Computed values

Within r²SCAN+rVV10, Rb2NiP2 in Cmcm is found to have a minimum P–P interatomic distance of 2.18 Å, a Ni–P nearest-neighbor distance of 2.23 Å, a Rb–Ni nearest-neighbor distance of 3.29 Å and a Rb–P nearest-neighbor distance of 3.40 Å.
Within DFT (r2SCAN), LiCaPuF8 in C2 is found to have a Li–F nearest-neighbor distance of 1.99 Å, a Pu–F nearest-neighbor distance of 2.11 Å and a Ca–F nearest-neighbor distance of 2.28 Å.
Within r²SCAN+rVV10, Ca2SnI6 in P-31m is found to have a Ca–I nearest-neighbor distance of 3.13 Å and a Sn–I nearest-neighbor distance of 3.18 Å.
Within DFT (r2SCAN), ZrAuZn2 in Cmcm is found to have a minimum Zn–Zn interatomic distance of 2.68 Å, an Au–Zn nearest-neighbor distance of 2.71 Å and a Zr–Au nearest-neighbor distance of 2.85 Å.
Sr5Ga2Bi in I4/mcm was studied in DFT (r2SCAN), where its minimum Ga–Ga interatomic distance equals 2.61 Å, its Sr–Ga nearest-neighbor distance equals 3.30 Å and its Sr–Bi nearest-neighbor distance equals 3.61 Å.
Ti2CuAs3 in P-4m2 was studied in DFT (r2SCAN), where its Cu–As nearest-neighbor distance equals 2.50 Å and its Ti–As nearest-neighbor distance equals 2.61 Å.
KBaAsS3 in P21/c was studied in r²SCAN+rVV10, where its As–S nearest-neighbor distance equals 2.24 Å, its Ba–S nearest-neighbor distance equals 3.14 Å and its K–S nearest-neighbor distance equals 3.16 Å.
Cs2PuB2O7 in C2/c was studied in r²SCAN+U, where its B–O nearest-neighbor distance equals 1.35 Å, its Pu–O nearest-neighbor distance equals 1.80 Å and its Cs–O nearest-neighbor distance equals 3.00 Å.